According to HSE, CH₃CeO₇S [P4₃, No. 78] has a computed least direct gap of 4.66 eV.

According to PBEsol+SOC, Fe₆CSi₂ [P6̄2m, No. 189] (NSP calculation) (remark: doubtful: it includes the strain energy of another functional's geometry) has an energy relative to the ferromagnetic start of 91.31 meV per Fe atom.

According to r²SCAN, PbZrV₂O₈ [P3̄m1, No. 164] has a field gradient Vzz (Pb) of -27.0 ×10²¹ V/m², a field gradient's asymmetry (Pb) of 0.00, a field gradient Vzz (Zr) of -7.40 ×10²¹ V/m², a field gradient's asymmetry (Zr) of 0.00, a quadrupole coupling size (Zr) of 31.5 MHz and a highest NQR line (Zr) of 9.44 MHz.

According to r²SCAN, La₂VN₂ [C2/m, No. 12] has an electrons per atom (filled shells, N 2p) of 3.9 and a band centre from the Fermi level (filled shells, N 2p) of -4.02 eV.

At the HSE level, BiSnTe2 [Cmcm] shows a computed band gap of 0.00 eV.

At the r2SCAN with HSE06 band edges level, Caᵢ in β-calcium metasilicate [P1̄, No. 2] (remark: further charges may be stable) shows a unpaired electrons (charge +2) of 0.00, a unpaired electrons (charge +1) of 1 and a unpaired electrons (charge 0) of 0.00.

According to r2SCAN+rVV10, BaYAuTe₃ [Pnma, No. 62] has an electron mass (along b) of 0.34 m_e, an electron mass (along a) of 1.4 m_e and an electron mass (along c) of 1.6 m_e.

According to r²SCAN, ZnIn₃SbTe₄ [P1, No. 1] has a lowest optical phonon at the zone centre (negative if imaginary) of 51.33 cm⁻¹.

At the r2SCAN+rVV10 with HSE06 band edges level, Gd on Zr's site in ZrNBr [R-3m] (remark: 4f levels left out) shows a transition level below conduction band (0/-1) of 2.25 eV.

According to r2SCAN+rVV10, TlInP₂S₇ [C2, No. 5] has a hole mass (along b) of 0.83 m_e, a hole mass (at 2° from c) of 1.6 m_e and a hole mass (at 2° from the normal to the bc plane) of 3.9 m_e.

At the r²SCAN level, Pt₁₄AgSb [Cmmm, No. 65] shows a nearest neighbours (Pt–Pt) of 2.72 Å and a nearest neighbours (Ag–Sb) of 2.75 Å.

According to r2SCAN+rVV10, C14H15NO5 [P1] has a field gradient Vzz (N) of -2.73 ×10²¹ V/m², a field gradient's asymmetry (N) of 0.88, a quadrupole coupling size (N) of 1.35 MHz and a highest NQR line (N) of 1.31 MHz.

According to r2SCAN+rVV10 with HSE06 band edges, Hg₂GeSe₄(001) [I4̄] on BaTiO₃(112̄0) [R3m] has a valence offset (film less substrate) of 1.47 eV and a conduction offset (film less substrate) of -1.08 eV.

According to r2SCAN with HSE06 band edges, Ti_Al in hexagonal Al₄SiC₄ (Wyckoff 2b, x = 1/3, y = 2/3, z = 0.08, at the chemical potential limit most favourable to the defect) (remark: further charges may be stable) has a formation energy with Fermi level at valence band top (charge +1) of 0.01 eV and a formation energy with Fermi level at valence band top (charge 0) of 1.93 eV.

According to r²SCAN, V2FePd6 [Fmmm] has a volume of 14.4 Å³/atom.

At the r²SCAN level, amorphous W71Zr29 (remark: a learned potential made the glass; some cells are partly ordered; this method failed its lab check) shows a total thermal conductivity (600 K) of 10.8 W/(m K).

According to r2SCAN+rVV10 with HSE06 band edges, C2/c Ta2O5(110) on Pm-3m PbTiO3(100) has a valence offset (film less substrate) of -0.908 eV and a conduction offset (film less substrate) of 1.07 eV.

At the r²SCAN level, Ba₄Ir₃NbO₁₂ [R3̄m, No. 166] shows a gap slope with pressure of 10.8 meV/GPa, a computed gap slope with log volume of -1.56 eV, a computed least direct gap slope with log volume of -2.64 eV and a hydrostatic bulk modulus of 145 GPa.

At the HSE level, Sn₃Pb₄SeTe₆ [C2/m, No. 12] shows a computed band gap of 0.55 eV.

According to r2SCAN with HSE06 band edges, Hᵢ in Rb₂NaAl₆F₂₁ [C2, No. 5] (Δμ at the growth limit of lowest defect ΔHf) (remark: By its imaginary polar vibration the perfect crystal would distort at 0 K, and these numbers are for the undistorted form) has a formation energy with Fermi level at valence band top (charge +1) of -3.50 eV, a formation energy with Fermi level at valence band top (charge 0) of 3.35 eV and a formation energy with Fermi level at valence band top (charge -1) of 10.26 eV.

According to r²SCAN, glaserite tripotassium sodium disulfate has an electron effective mass of 0.52 m_e.

According to r²SCAN, Sc₄Au₃Ge [R3̄m, No. 166] has an interband ε2 (3 eV) of 13 and an interband ε2 (5 eV) of 10.

According to r2SCAN+U, MgMnGe₂O₆ [R3, No. 146] has a lowest optical vibration at Γ of 175 cm⁻¹.

According to r²SCAN, CaNiGa [Pnma, No. 62] has a nearest neighbours (Ni–Ga) of 2.43 Å and a nearest neighbours (Ca–Ni) of 2.91 Å.

At the HSE level, the (Fᵢ + C_N) complex in wurtzite gallium nitride (remark: C_N–F_i can rearrange into a lower defect; F_i can rearrange into a lower defect) shows a binding energy (positive if they attract) (Fermi level at mid-gap) of 0.41 eV, a binding energy (positive if they attract) (Fermi level at the conduction band's bottom) of -0.33 eV and a binding energy (positive if they attract) (between neutral defects) of 2.14 eV.

According to r²SCAN, NiPd₂Sn₄ [Cm, No. 8] (-4.5% (010) biaxial strain, out-of-plane dimension fixed) has a density of states within about 0.2 eV of the Fermi level of 0.334 states/eV per atom, an energy relative to the unstrained cell of 70.15 meV/atom and a mean in-plane stress, positive in tension of -14.45 GPa.

At the r²SCAN level, LaTa3O9 [Pnma] (remark: without LO-TO splitting) shows a highest zone-center phonon of 906 cm-1.

According to r2SCAN+U and HSE06, MgAlCrO₄ [Imma, No. 74] has a highest polar longitudinal frequency of 800 cm-1.

At the r²SCAN level, SrRhCu₂ [Pmmn, No. 59] shows a unscreened plasma energy of free electrons of 3.43 eV, a least unscreened plasma energy over polarisations of 1.95 eV, a lowest plasmon of 6.72 eV, a sunlight absorbed by an opaque piece of 46 %, a daylight through a 10 nm film of 27 % and a width of hyperbolic range of 0.00 eV.

At the PET-MAD-S 1.6 (machine-learned potential) level, BaMgAlSn₂ [I4̄m2, No. 119] ([001], [100] shear strain component = +1.5%) shows a lowest optical phonon at the zone centre (negative if imaginary) of 46.99 cm⁻¹.

At the GGA-PBEsol level, CsRbV₂N₄ [F4̄3m, No. 216] shows a formation energy of -0.87 eV/atom.

According to r2SCAN+U, molybdenum tetrafluoride [Fdd2, No. 43] has a formation energy of -2.67 eV/atom.